With r²SCAN, we obtain for cubic Hf3N4 a unit-cell volume of 298.6 Å³, a number of atoms in the cell of 28 and a volume per atom of 10.67 Å³. With r²SCAN, we obtain for intermetallic Ti3Ir (Immm, #71) a unit-cell volume of 124.6 Å³ and a number of atoms in the cell of 8. With r²SCAN+U, we obtain for the iron aluminum oxide Fe3AlO6 (R32, #155) a unit-cell volume (hexagonal axes, Z = 6) of 584.4 Å³. With DFT-LDA, we obtain for the barium copper silicide BaCuSi2 (R-3m, #166) a unit-cell volume (hexagonal axes, Z = 3) of 244.6 Å³. Calculations on the strontium nickel oxide Sr10Ni5O19 (Immm, #71) with r²SCAN yield a unit-cell volume (Z = 2) of 886.0 Å³. Calculations on GaAlSb2 (P3m1) with r²SCAN yield a unit-cell volume (4 atoms) of 116.6 Å³. Calculations on the copper tungsten oxide Cu2WO5 (C2/m, #12) with HSE yield a unit-cell volume (Z = 4) of 443.5 Å³. Calculations on K3Sc4Zr8O8N8 (R3m, #160) with r²SCAN yield a unit-cell volume (hexagonal axes) of 1241 Å³ and a number of atoms in the cell of 93. Calculations on Li6MnFe3(PO4)6 (P1, #1) with r²SCAN+U yield a unit-cell volume of 442.0 Å³ and a number of formula units Z of 1. With B3LYP, we obtain for Hf2Au (I4/mmm) a unit-cell volume of 126.8 Å³ and a number of atoms in the cell of 6. With rev-vdW-DF2, we obtain for Ba8Bi3C6H6Te3I4F15 (P3, #143) a unit-cell volume (Z = 1) of 942.3 Å³ and a volume per atom of 20.94 Å³. With HSE, we obtain for Be2Zn2TeS3 (Cm, #8) a unit-cell volume of 305.6 Å³, a number of formula units Z of 2 and a volume per atom of 19.10 Å³. With r²SCAN+rVV10, we obtain for the thallium yttrium telluride TlYTe4 (P4/mcc, #124) a unit-cell volume of 387.5 Å³ and a number of formula units Z of 2. With r²SCAN, we obtain for the sodium lithium zirconium selenide NaLiZrSe3 (C2/m, #12) a unit-cell volume of 538.9 Å³ and a number of atoms in the cell of 24. With MACE-MPA-0 (machine-learned potential), we obtain for the lanthanum iron oxide LaFeO3 (Imma, #74) a unit-cell volume of 251.8 Å³ and a number of formula units Z of 4. With r²SCAN, we obtain for CeGaSbO6 (P-31c, #163) a unit-cell volume (Z = 2) of 225.2 Å³. Calculations on intermetallic Cd2InBi5 (C2/m, #12) with r²SCAN+rVV10 yield a unit-cell volume (16 atoms) of 491.0 Å³. Calculations on the strontium titanium tin sulfide SrTi2SnS6 (P4/mmm, #123) with PET-OMAD-S (machine-learned potential) yield a unit-cell volume (10 atoms) of 207.5 Å³ and a volume per atom of 20.75 Å³. Calculations on intermetallic Au3Cu2 (R-3m, #166) with EAM (force field) yield a unit-cell volume (hexagonal axes) of 227.1 Å³ and a number of atoms in the cell of 15. Calculations on the tantalum niobium selenide TaNbSe5 (I4mm, #107) with MACE-MPA-0 (machine-learned potential) yield a unit-cell volume (14 atoms) of 567.1 Å³ and a volume per atom of 40.50 Å³. Calculations on intermetallic Ta3W13 (Amm2, #38) with PET-OMAD-S (machine-learned potential) yield a unit-cell volume (Z = 2) of 512.6 Å³ and a volume per atom of 16.02 Å³. With BEEF-vdW, we obtain for SiSTe (P2_1/c, #14) a unit-cell volume (12 atoms) of 394.8 Å³ and a volume per atom of 32.90 Å³. Calculations on CdAlSbSe (R3m, #160) with PET-OMAD-S (machine-learned potential) yield a unit-cell volume (hexagonal axes) of 341.9 Å³ and a number of atoms in the cell of 12. With DFT-LDA, we obtain for 8H-ZnS a unit-cell volume of 295.2 Å³ and a number of formula units Z of 8.